| formula | symmetry | case | method | γ_el [mJ/(mol K²)] |
|---|---|---|---|---|
| PdNiGaAl | P4mm, no. 99 | - | PBEsol+DMFT | 3.580 |
| Na₂VS₂F | C2/m, no. 12 | +3.38% shear deformation between [010] and [100] | PBEsol+DMFT | 11.718 |
| Ti2Cl3Br3 | Amm2 | +3% biaxial strain in the (010) plane | PBEsol+DMFT | 41.504 |
| Co₄Ga | I4/m, no. 87 | under biaxial strain of -3.6% in the (001) plane | PBEsol+DMFT | 53.00 |
| YCo₂Ag | P4/mmm, no. 123 | - | PBEsol+DMFT | 55.56 |
| Sc₂HfCo₃ | P4/mmm, no. 123 | - | PBEsol+DMFT | 22.422 |
| TaPd | P4/nmm, no. 129 | - | PBEsol+DMFT | 2.246 |
| MoTlOF₂ | P4/mmm, no. 123 | Pmmm configuration | PBEsol+DMFT | 32.505 |
| FeAl₂Si | P6₃/mmc, no. 194 | - | PBEsol+DMFT | 3.640 |
| Co3GaAl2 | P4/mmm | - | PBEsol+DMFT | 7.380 |
| Ti3Ag | Pm-3n | - | PBEsol+DMFT | 13.272 |
| PbRu₂O₆ | P3̄1m, no. 162 | - | PBEsol+DMFT | 16.524 |
| GaVSe₄ | P2₁2₁2, no. 18 | - | PBEsol+DMFT | 13.296 |
| NiZnGa | Pmmm, no. 47 | - | PBEsol+DMFT | 2.592 |
| Zr₂MoSi₂ | P4/mbm, no. 127 | - | PBEsol+DMFT | 3.880 |
| 1T-PdSe2 | P-3m1 | - | PBEsol+DMFT | 3.048 |
| TiNb2Mo3 | Cmmm | +1.5% biaxial strain in the (010) plane, other dimensions held | PBEsol+DMFT | 18.600 |
| Mg₃Sc₂Fe | P4/mmm, no. 123 | - | PBEsol+DMFT | 7.836 |
| Cr₄Ru | I4/m, no. 87 | - | PBEsol+DMFT | 19.075 |
| Nb₆V₇ | R3̄m, no. 166 | - | PBEsol+DMFT | 49.09 |
| VSn3Se8 | P-3m1 | -2.25% biaxial strain in the (0001) plane, other dimensions held | PBEsol+DMFT | 39.92 |
| Hf4Ru5Zn | P4/mmm | at 5 GPa | PBEsol+DMFT | 9.37 |
| Mn₅Co | Cmmm, no. 65 | - | PBEsol+DMFT | 45.582 |
| VRu2MoN4 | P-3m1 | - | PBEsol+DMFT | 19.984 |
| Y₂NiPdAs₂ | Pmc2₁, no. 26 | - | PBEsol+DMFT | 4.092 |
| ZrCo2Al | Pm-3m | - | PBEsol+DMFT | 11.956 |
| TiNi₂Al₃ | P4/mmm, no. 123 | - | PBEsol+DMFT | 9.414 |
| Nb₃S | Pm3̄n, no. 223 | - | PBEsol+DMFT | 5.676 |
| RhCo₃ (0001) | P6₃/mmc, no. 194 | slab thickness = 4.1 Å | PBEsol+DMFT | 83.64 |
| Sr₂Ru₄Si₂AsP | Amm2, no. 38 | - | PBEsol+DMFT | 11.39 |
| Y₅Rh₂O₁₂ | C2/m, no. 12 | - | PBEsol+DMFT | 64.60 |
| Mo₂Pt₂Se₅Te₃ | P3m1, no. 156 | - | PBEsol+DMFT | 19.13 |